Simulation summary

triclinic ScPSe₂S₂ [No. 2] / HSE06 / theoretical bandgap: 2.19 eV
Sb4S3SeTe2 [R3m], +5.4% shear strain between [11-20] and [1-100] / PET-MAD-S 1.6+D3(BJ) (machine-learned potential) / softest optical mode frequency at q = 0 (negative if unstable): 14.82 cm^-1
orthorhombic Dy-Co-Ga compound DyCoGa [No. 62] / r²SCAN / ω_p: 2.36 eV / v_F,rms: 2.51 ×10⁵ m/s / electrical resistivity times electron MFP: 24.1 ×10⁻¹⁶ Ω m² / plasma frequency along the direction where it is lowest: 1.91 eV / maximum plasma frequency: 2.78 eV / figure of merit ρλ along the optimal transport axis: 18.4 ×10⁻¹⁶ Ω m²
tetragonal Zr-Mo-Zn compound Zr₅MoZn₄ [No. 123] / r²SCAN / shear modulus μ: 46.4 GPa / Young's modulus of elasticity: 123 GPa / Poisson's coefficient ν: 0.33 / density ρ: 7.29 g/cm^3 / inverse volume compressibility: 117 GPa / elastic anisotropy (universal index): 0.41
monoclinic Zn₆SeTe₅ [No. 6], neutral zinc-site vacancy (V_Zn) (site 2 of 6), 24-atom cell / HSE06 / theoretical largest gap near E_F: 1.882 eV / theoretical energy separation between the highest filled and lowest empty states: 0.000 eV
monoclinic Na-In-Ga-Sn compound Na₂InGaSn₄ [No. 4] / HSE06 / theoretical E_g (direct): 0.62 eV
orthorhombic LaTiSbO₆ [No. 33] / r²SCAN / E_above_hull: 0.0 meV per atom / cohesive energy: 5.98 eV atom⁻¹ / density ρ: 5.92 g/cm^3 / formation energy per atom including spin-orbit coupling: -2.846 eV atom⁻¹
rhombohedral Ba-Sr-Zn-Al compound BaSrZnAl [No. 160], (112̄0) slab, 6.7 Å film / r2SCAN+SOC (remark: doubtful: it includes the strain energy of another functional's geometry) / surface energy: 0.59 J/m²
monoclinic CaFeSbO₅ [No. 15] / r2SCAN+U and HSE06 / optical permittivity ε_opt: 3.70 / ε_ion: 9.40 / real part of the refractive index: 1.92 / birefringence magnitude: 0.105 / sub-gap reflectivity R: 0.100 / electronic polarizability volume: 11.8 Å³ per formula unit
rhombohedral Rh-Pt-Zn compound Rh₃PtZn₄ [No. 166] / r²SCAN (remark: metallic, and in good metals electrons carry most of the heat) / Pugh's ductility index (B/G): 2.37 / longitudinal wave velocity: 5.12 km/s / v_t: 2.66 km/s / average sound velocity: 2.98 km/s / T_D: 372 K / κ_L,min: 1.0 W/m·K
monoclinic Sr₂Ag(PO₄)₂ [No. 12] / r²SCAN / atomic volume: 14.8 Å3/atom
zinc-blende GaAs [F-43m], +2.25% shear strain between [001] and [110] / bond-order (force field) / energy difference ΔE with respect to the unstrained lattice: 1.719 meV per atom / shearing stress: 1.072 GPa
monoclinic Sc₄TiO₄Se₄ [No. 12] / r²SCAN (remark: has imaginary modes; without LO-TO splitting) / highest optical phonon frequency at Γ: 618 cm^-1
tetragonal cesium tungsten fluoride Cs₃WF₇ [No. 127] / HSE06 / theoretical E_g (direct): 2.14 eV
monoclinic In₂GeSe₄ [No. 12] / r2SCAN+rVV10 / atomic volume: 24.9 Å3/atom
monoclinic barium yttrium molybdenum oxide Ba₃YMo₂O₉ [No. 8] / r2SCAN+U / net magnetic moment μ: 0.00 μB/atom
L12 PdCu3 [Pm-3m], Ag substituting for Pd, 1 in 8 / r2SCAN+SOC / DOS within ~0.4 eV of E_F: 0.311 states/eV per atom
monoclinic C₈H₂₀NiO₄P₂S₄ [No. 14] / r2SCAN+rVV10 shifted to the HSE06 gap / n (λ = 589 nm, E at 32° to c): 1.65 / RI at 589 nm (along b): 1.75 / refractive index at 589 nm in a direction 17° from the a axis: 1.81
CsRbNiH6 [P3m1] / r2SCAN+rVV10 / theoretical bandgap: 3.52 eV
Pd2PtSn4 [C2/m] / r²SCAN / 450 nm reflectance: 57 % / 550 nm reflectance: 61 % / 633 nm reflectance: 63 % / 650 nm reflectance: 64 %
hexagonal magnesium chromium nitride MgCrN₂ [No. 194] / r²SCAN / Mg RMS displacement per axis at 298 K: 0.058 Å / Cr RMS displacement per axis at 298 K: 0.044 Å / N RMS displacement per axis at 298 K: 0.055 Å
ZrO₂/Au₃Ti interface / r²SCAN (remark: a learned potential made the glass; this method failed a lab check: effective work function on HfO₂) / Φ_m,eff: 4.14 eV
rhombohedral La₈As₄P₃S [No. 166] / r2SCAN+rVV10 / atomic volume: 28.2 Å3/atom
rhombohedral lanthanum iridium sulfide La₂IrS [No. 166] / r2SCAN+rVV10 / real part of the dielectric function at 633 nm: 13 / dielectric loss factor ε″ at 633 nm wavelength: 7.4
orthorhombic Fr₂TeS₂ [No. 36] / r2SCAN+rVV10 / effective electron mass in the a direction: 0.35 m_0 / electron effective mass along [001]: 0.53 m_0 / b-axis electron effective mass: 7.9 m_0
cubic francium holmium silver fluoride Fr₂HoAgF₆ [No. 225] / r²SCAN / CBM effective mass: 0.46 m_0
tetragonal barium scandium oxide Ba₃Sc₂O₆ [No. 139], (101) slab, terminated by ScO over O / r²SCAN / outward displacement of the outermost Sc atoms relative to the slab centre: -0.16 Å / outward displacement of the outermost O atoms relative to the slab centre: 0.05 Å
rhombohedral lanthanum zinc iron oxide La₂ZnFeO₆ [No. 148] / r2SCAN+U / atomic volume: 12.0 Å3/atom
La2AsN [P2/c] / r2SCAN+rVV10 / average Bader volume of La: 23.3 Å3 / average Bader volume of As: 35.3 Å3 / average Bader volume of N: 19.9 Å3
monoclinic Mg-Pd-Au-Al compound Mg₄PdAu₃Al₂ [No. 5] / r²SCAN (remark: doubtful) / excess enthalpy over a mechanical mixture of Immm Mg₂Pd₂Al and Immm Mg₂Au₂Al: -10.49 meV per atom
MgO [Fm-3m], Sc on Mg's site next to interstitial H / r²SCAN / metastable E(+2/+1) - E_VBM: 3.98 eV / metastable E(+1/0) - E_VBM: 2.33 eV
monoclinic strontium molybdenum fluoride SrMoF₇ [No. 4] / HSE06 / optical permittivity ε_opt: 2.50 / real part of the refractive index: 1.58 / birefringence magnitude: 0.038 / sub-gap reflectivity R: 0.051 / electronic polarizability volume: 9.26 Å³ per formula unit